First-principles data

- rock salt CsF: SCAN unit cell volume (Z = 4) 214.9 Å³
- Na2CsSbSeS3 in No. 8: PET-OMat-S (machine-learned potential) unit cell volume (Z = 2) 512.3 Å³
- SrO2 in No. 139: r²SCAN0 cell volume (6 atoms) 82.02 Å³
- SnHf2 in No. 139: r2SCAN volume of the conventional unit cell (Z = 2) 129.5 Å³